At the r2SCAN level, SrRuZn2Ga (P4/mmm) shows a mean Bader basin volume (Sr) of 20.6 Å³, a mean Bader basin volume (Ru) of 23.0 Å³, a mean Bader basin volume (Zn) of 21.6 Å³ and a mean Bader basin volume (Ga) of 23.2 Å³. According to r2SCAN+rVV10, 78.7HfO2–14.9TiO2–6.4La2O3 glass (mol%) (remark: a learned potential made the glass; this method failed its lab check; its conductivities tend to be low) has a Allen-Feldman thermal conductivity at 300 K of 0.807 W/(m K) and a thermal diffusivity at 300 K of 0.324 mm²/s. According to r2SCAN, Ru2AuZn9 (P4/mmm) has an interband ε2 (3 eV) of 13 and an interband ε2 (5 eV) of 7.9. According to HSE06, ScNi2Zn (P4/mmm) has a bulk modulus of 128 GPa. According to r2SCAN with HSE06 band edges, a Cs vacancy (V_Cs) in CsTa3O6(SeO3)2 (P-3m1) (defect formation energy minimized over growth conditions) (remark: further charges may be stable) has a formation energy with Fermi level in mid gap of 1.04 eV. At the r2SCAN level, Sc4PdInAl2 (R-3m) shows an elastic constant (C11) of 153 GPa, an elastic constant (C12) of 64.0 GPa, an elastic constant (C13) of 44.8 GPa, an elastic constant (C33) of 173 GPa, an elastic constant (C44) of 30.0 GPa and an elastic constant (C14) of -21.7 GPa. According to r2SCAN, TaNb2Mo (P4/mmm) has an interband ε2 (3 eV) of 20 and an interband ε2 (5 eV) of 22. According to HSE06, interstitial F (F_i) in YSnF7 (P2_1/c) has a transition level above valence band (+1/0) of 1.16 eV, a transition level below conduction band (+1/0) of 6.51 eV, a transition level above valence band (0/-1) of 1.98 eV and a transition level below conduction band (0/-1) of 5.69 eV. At the r2SCAN with spin–orbit coupling level, BaSc2Si3O10 (P2_1/m) shows a valence spin splitting of 0.00 meV, a valence spin splitting coefficient α of 0.00 eV Å, a conduction spin splitting of 0.00 meV and a conduction spin splitting coefficient α of 0.00 eV Å. At the RPA, on RPBE's structures level, a (110) slab of BiNiSe (Pmn2_1) (sites: 1) shows an adsorption energy of OH in the RPA of 0.67 eV. According to r2SCAN, K3Li2CdF9 (P-3m1) has a site moments (Cd) of 0.29 μB. At the HSE06 with spin–orbit coupling level, mobile holes (h⁺) in Al11O15N (P1) shows a Seebeck coefficient at 300 K (doping 1e+18 per cm³) of 697 μV/K, a Seebeck coefficient at 300 K (doping 1e+19 per cm³) of 499 μV/K, a Seebeck coefficient at 300 K (doping 1e+20 per cm³) of 300 μV/K and a Seebeck coefficient at 300 K (doping 1e+21 per cm³) of 106 μV/K. According to r2SCAN, LaRh2Ga9 (P6/mmm) has a unscreened plasma energy of free electrons of 2.61 eV, a least unscreened plasma energy over polarisations of 2.52 eV, a lowest plasmon of 14.49 eV, a plasmonic quality −ε1/ε2 at 633 nm of 0.09, a sunlight absorbed by an opaque piece of 38 % and a daylight through a 10 nm film of 12 %. At the HSE06 level, NaAuCdSiS2Se2 (P1) (at the lattice parameters of NaAgCdSiS2Se2) shows a calculated smallest direct gap of 2.649 eV. According to r2SCAN, the (104) surface of TaNb3Ru4 (P4/mmm) (ending in 2 Ru over TaNb3) has a work function of 4.46 eV. At the r2SCAN level, Ag2AlAsS4 (P1) shows a volume of 22.6 Å³/atom.